First-principles data

triclinic Cd₂CP₂O₆Cl₂·5H₂O [P1̄] was studied in r2SCAN+rVV10, where its nearest neighbours (H–O) equals 0.97 Å, its nearest neighbours (P–O) equals 1.52 Å, its nearest neighbours (C–Cl) equals 1.79 Å and its nearest neighbours (Cd–O) equals 2.20 Å.
Within r²SCAN, monoclinic Ni₂Rh₂IrPt₂ [C2/m] is found to have a log moment slope with log volume of 4.02 and a hydrostatic bulk modulus of 246 GPa.
Within r2SCAN+rVV10, a-P₁₀Te₉₀ (remark: a learned potential made the glass; its conductivities tend to be high) is found to have a Cahill-Pohl minimum thermal conductivity at 300 K of 0.23 W/(m K), a Cahill-Pohl minimum thermal conductivity at high temperature of 0.24 W/(m K), a longitudinal speed of sound of 2.21 km/s and a transverse speed of sound of 1.18 km/s.
tetragonal NaLiRaSnSe₄ [I4̄] (+2.4% uniaxial strain along [001]) was studied in r2SCAN+D3(BJ)+SOC, where its energy relative to the unstrained cell equals 1.574 meV/atom and its uniaxial stress, positive in tension equals 0.710 GPa.
Within r²SCAN, monoclinic Pd₈Cu₂Ag [C2/m] is found to have a states at the Fermi level of 1.11 per eV per atom.
Within r²SCAN, Ca2IrZn7 [P-4m2] is found to have a states at Fermi level with spin-orbit coupling of 0.37 per eV per atom and a cohesive energy with spin-orbit coupling of 2.36 eV/atom.
Within HSE06, cubic ZrRu₃B [Pm3̄m] is found to have a volume of 13.6 Å³ per atom.
monoclinic PdAu₄In [C2/m] was studied in r²SCAN, where its plasma frequency equals 6.61 eV, its rms Fermi velocity equals 9.74 ×10⁵ m/s, its resistivity times mean free path equals 11.9 ×10⁻¹⁶ Ω m², its lowest plasma frequency equals 6.20 eV, its highest plasma frequency equals 7.23 eV and its resistivity times mean free path along best axis equals 10.3 ×10⁻¹⁶ Ω m².